DFT results

formula, symmetry, functional, volume-specific absorption cross-section σ_abs/V of a small sphere in H₂O (400–700 nm) [μm²/μm³], volume-specific absorption cross-section σ_abs/V of a small sphere in H₂O (700–1350 nm) [μm²/μm³]
NbV2C, Cmcm, DFT-r2SCAN, 9.9, 4.0
NiAuBi2, No. 164, DFT-r2SCAN, 11, 3.2
La3Y4Ag, P4/mmm, DFT-r2SCAN, 18, 4.8
Ti2PtGe2, C2/m, DFT-r2SCAN, 14, 4.5
La6FeSn2, Fm-3m, DFT-r2SCAN, 12, 5.9
Ba2AgAu6Ga, No. 166, DFT-r2SCAN, 27, 6.2
La2NiGa7, No. 109, DFT-r2SCAN, 12, 4.6
YbAl2Si2, No. 164, DFT-r2SCAN, 7.4, 5.9
Ti2TaIn, No. 123, DFT-r2SCAN, 13, 5.1
Sc2MnSnC, No. 123, DFT-r2SCAN, 14, 5.7
Sc2RuPdC, No. 123, DFT-r2SCAN, 21, 7.7
ScZr2InC, P4/mmm, DFT-r2SCAN, 8.7, 3.6
Zr3Al, No. 223, DFT-r2SCAN, 15, 4.0
CuAu5, No. 12, DFT-r2SCAN, 32, 0.95
ScPd2In7, No. 139, DFT-r2SCAN, 12, 4.1
Ca5Ag2Al, No. 140, DFT-r2SCAN, 48, 5.0
Ti5SiSb2, No. 140, DFT-r2SCAN, 16, 6.2
WCoP2, No. 194, DFT-r2SCAN, 12, 4.9
Ca3ZrPd4, No. 123, DFT-r2SCAN, 35, 4.3
TiNi9Sn2, No. 123, DFT-r2SCAN, 15, 2.7
AuSn3Se4, I4/mmm, r²SCAN+rVV10, 11, 3.5
Ta5Mo4Ir, No. 123, DFT-r2SCAN, 12, 3.9
Ba4ZnGa, No. 123, r²SCAN+rVV10, 36, 8.4
Hf2Pt3, Cmcm, DFT-r2SCAN, 12, 9.0
MgZrZn2, P4/mmm, DFT-r2SCAN, 12, 7.0
BaAu3Si, No. 160, DFT-r2SCAN, 21, 6.7
YGe3, Cmcm, DFT-r2SCAN, 15, 3.1
Ni3Cu4Zn2, C2/m, DFT-r2SCAN, 19, 5.1
ScRu2Sn, P4/mmm, DFT-r2SCAN, 11, 8.7
In3Bi2, No. 15, r²SCAN+rVV10, 10, 3.0
PdPt4Zn2, No. 166, DFT-r2SCAN, 19, 3.2
La6CoRuSn2, No. 139, DFT-r2SCAN, 14, 5.4